We ran SevenNet-l3i5 (machine-learned potential) on the Ni-Cu-Zn compound Ni3Cu2Zn3 (Immm) and found that its volume of the unit cell is 192.3 Å³ and its number of atoms in the cell is 16. When L12 Cu3Au (Pm-3m) is calculated with HSE06+D3, the unit cell volume is 50.36 Å³ and the number of formula units Z is 1. We ran r2SCAN+D4 on NSOF5 (Pm) and found that its cell volume V is 112.1 Å³ and its number of atoms in the cell is 8. When the Ca-Ag-Sn compound Ca2AgSn (Amm2) is calculated with revPBE, the unit cell volume (8 atoms) is 234.9 Å³. When the Rh-Zn-Sn compound RhZnSn4 (I4/mcm) is calculated with DFT (r2SCAN), the cell volume V (Z = 4) is 517.2 Å³. We ran hybrid DFT (HSE06) on the Ta-V-Ni compound Ta3VNi2 (Fmm2) and found that its unit-cell volume is 353.9 Å³ and its number of atoms in the cell is 24. When SrCaAgAs (strontium calcium silver arsenide) (F-43m) is calculated with MACE-MPA-0 (machine-learned potential), the cell volume V (16 atoms) is 428.2 Å³. We ran DFT (r2SCAN) on TiNi5Ge (Amm2) and found that its volume of the unit cell (28 atoms) is 319.2 Å³. We ran DFT-PBE on GeHfN2 (R-3m) and found that its unit cell volume (hexagonal axes, 12 atoms) is 155.5 Å³ and its volume per atom is 12.96 Å³. We ran r2SCAN+D4 on MgCd2Te3 (magnesium cadmium telluride) (P3m1) and found that its volume of the conventional unit cell (6 atoms) is 206.1 Å³. We ran DFT (r2SCAN) on ZnSO4 (zinc sulfate) (Cmcm) and found that its conventional cell volume is 266.2 Å³, its number of atoms in the cell is 24 and its volume per atom is 11.09 Å³. We ran TM on the Sc-Pd-Au compound Sc2PdAu (Fm-3m) and found that its unit cell volume (Z = 4) is 295.3 Å³. When alpha-titanium trichloride is calculated with r2SCAN+D3(BJ) (remark: doubtful: the run may have ended in a false, metastable or unconverged electronic or spin state), the unit cell volume (hexagonal axes) is 538.2 Å³, the number of formula units Z is 6 and the volume per atom is 22.42 Å³. When NbCoSi (niobium cobalt silicide) (Imma) is calculated with DFT-PBEsol, the volume of the unit cell is 151.9 Å³, the number of formula units Z is 4 and the volume per atom is 12.66 Å³. We ran PET-OMAD-S (machine-learned potential) on rock-salt yttrium antimonide (Fm-3m) and found that its unit-cell volume is 228.6 Å³ and its number of atoms in the cell is 8. We ran DFT (r2SCAN) on Ca2Au2MgZn3Ga2 (C2) and found that its unit cell volume is 395.4 Å³ and its number of formula units Z is 2. When the Pd-Zr-Sn compound Pd2ZrSn (Fm-3m) is calculated with BEEF-vdW, the volume of the conventional unit cell is 296.5 Å³ and the number of formula units Z is 4. We ran DFT (r2SCAN) on Ti2TaNbGe2 (P-4m2) and found that its unit-cell volume is 102.2 Å³, its number of formula units Z is 1 and its volume per atom is 17.03 Å³. When Ba4SbAs2 (I-42d) is calculated with r2SCAN+rVV10, the cell volume V (Z = 4) is 1030 Å³. We ran DFT (r2SCAN) on the Rh-Ir-Cu compound Rh6IrCu (C2/m) and found that its volume of the conventional unit cell is 217.0 Å³ and its number of atoms in the cell is 16. When gunningite (ZnSO4·H2O) is calculated with r2SCAN+rVV10, the unit cell volume is 346.7 Å³ and the number of formula units Z is 4. When BaMgCdSb2 (F222) is calculated with DFT (r2SCAN), the unit cell volume (Z = 4) is 620.3 Å³. We ran DFT-PBEsol on the U-Ni-In compound UNi4In (F-43m) and found that its cell volume V is 331.3 Å³, its number of atoms in the cell is 24 and its volume per atom is 13.81 Å³. We ran DFT (r2SCAN) on the Pd-Cu-Ga compound Pd4Cu3Ga2 (I4/mmm) and found that its cell volume V (18 atoms) is 242.8 Å³. When ScTaO2 (Pnnm) is calculated with MACE-MPA-0 (machine-learned potential) (remark: doubtful: it relaxed to a cell whose proportions differ from the given one's by over 8%), the volume of the unit cell is 92.12 Å³ and the number of atoms in the cell is 8. We ran PET-MAD-S 1.6 (machine-learned potential) on GaAl2B2P2N3 (Cm) and found that its volume of the conventional unit cell (20 atoms) is 228.7 Å³. When the Sc-Co-Ga compound Sc3CoGa (P63/mmc) is calculated with DFT-PBEsol, the conventional cell volume (10 atoms) is 190.7 Å³ and the volume per atom is 19.07 Å³. We ran PET-OMat-S (machine-learned potential) on AuBiS2 (gold bismuth sulfide) (R-3m) and found that its cell volume (hexagonal axes) is 265.1 Å³ and its number of atoms in the cell is 12. When In2Ge2Ga2Te3Se3 (Amm2) is calculated with DFT-PBEsol, the volume of the unit cell is 591.2 Å³, the number of atoms in the cell is 24 and the volume per atom is 24.63 Å³. When SrTi2SnO6 (strontium titanium tin oxide) (P4/mmm) is calculated with MACE-MPA-0+D3(BJ) (machine-learned potential), the volume of the conventional unit cell (10 atoms) is 120.5 Å³. We ran DFT (r2SCAN) on PtPdTe2Se2 (Pc) and found that its unit cell volume (Z = 2) is 267.2 Å³. When CsGeSb (P63mc) is calculated with PBEsol+D3(BJ), the unit cell volume (6 atoms) is 200.9 Å³ and the volume per atom is 33.49 Å³.